Calculated properties

monoclinic Ga₅P₄Sb in #8 by MACE-MPA-0 (machine-learned potential) => volume of the unit cell 448.2 Å³, number of formula units Z 2
Nb2CN in P4/mmm by revPBE => unit cell volume (Z = 1) 44.72 Å³
monoclinic In₃P₂Sb in #8 by MACE-MPA-0 (machine-learned potential) => conventional cell volume 706.3 Å³, number of atoms in the cell 24
La2Pt2Sn in Immm by r²SCAN => volume of the conventional unit cell (Z = 2) 243.6 Å³, volume per atom 24.36 Å³
TaRu3RhAl3 in Amm2 by r²SCAN => volume of the conventional unit cell 222.1 Å³, number of formula units Z 2
hexagonal WRu₅ in #189 by PBEsol => unit cell volume 82.20 Å³, number of formula units Z 1, volume per atom 13.70 Å³
tetragonal WCu₇ in #139 by PBEsol => unit cell volume 191.7 Å³, number of formula units Z 2
cubic BaNiSn in #198 by PET-OMat-S (machine-learned potential) => unit-cell volume 343.4 Å³, number of atoms in the cell 12
orthorhombic Na₅Fe₆Ge₂As₄ in #35 by r²SCAN => unit cell volume (Z = 2) 671.5 Å³
tetragonal TaTiMo₃ in #107 by AM05 => cell volume (10 atoms) 156.5 Å³
tetragonal MgAg₂SnS₄ in #82 by r²SCAN => unit-cell volume (16 atoms) 381.2 Å³, volume per atom 23.83 Å³
orthorhombic OsCoNiSi₆ in #44 by MACE-MPA-0 (machine-learned potential) => unit cell volume (Z = 2) 251.8 Å³
monoclinic Sc₂Cr₂CSi₂ in #12 by r²SCAN => volume of the unit cell 198.4 Å³, number of formula units Z 2
trigonal Au₂CrO₂ in #164 by MS-PBEl => conventional cell volume 65.47 Å³, number of atoms in the cell 5
rhombohedral Y₃GaN₄ in #166 by LDA => unit-cell volume (hexagonal axes) 306.3 Å³, number of formula units Z 3
GaBi in Pm-3m by MACE-MPA-0 (machine-learned potential) => conventional cell volume (2 atoms) 51.12 Å³
half-Heusler ErPdSb by vdW-DF-cx => unit cell volume (Z = 4) 271.8 Å³, volume per atom 22.65 Å³
Ni2In-type Fe₂Ge by PET-OMat-S (machine-learned potential) => cell volume 73.31 Å³, number of atoms in the cell 6, volume per atom 12.22 Å³
trigonal Ge₂W₅As₂Te₁₀ in #156 by r2SCAN+rVV10 => cell volume (19 atoms) 483.6 Å³
hexagonal MoSn₂ in #180 by PET-MAD-S 1.6+D3(BJ) (machine-learned potential) => volume of the conventional unit cell (Z = 3) 171.3 Å³, volume per atom 19.03 Å³
monoclinic AgAlF₅ in #15 by r²SCAN => cell volume V 350.8 Å³, number of atoms in the cell 28, volume per atom 12.53 Å³
tetragonal FeAu₂Ni in #123 by PBE (remark: not the ground state) => unit cell volume (4 atoms) 59.52 Å³
rhombohedral Si₂B₃P₃ in #160 by r²SCAN => cell volume (hexagonal axes) 325.2 Å³, number of formula units Z 3, volume per atom 13.55 Å³
rhombohedral BaMnF₆ in #166 by r²SCAN => conventional cell volume (hexagonal axes) 330.0 Å³, number of formula units Z 3, volume per atom 13.75 Å³
orthorhombic LaIrGaSi in #63 by mBEEF => conventional cell volume 316.2 Å³, number of formula units Z 4
trigonal Au₂CuAl₃ in #164 by PBEsol => cell volume (Z = 1) 91.23 Å³, volume per atom 15.20 Å³
La2Pt3Ge in Pmm2 by r²SCAN => conventional cell volume 136.0 Å³, number of atoms in the cell 6
tetragonal CrIr₂Ag in #123 by r²SCAN => unit cell volume (Z = 18) 1047 Å³
IrWSe5 in P-1 by r2SCAN+rVV10 => cell volume V 1257 Å³, number of atoms in the cell 56
Ca4Au3In in Pmm2 by r²SCAN => unit cell volume 211.4 Å³, number of formula units Z 1
B1 lanthanum nitride by rev-vdW-DF2 => volume of the unit cell 149.9 Å³, number of formula units Z 4
SrRuO4 in I41/a by r²SCAN => unit cell volume (24 atoms) 349.9 Å³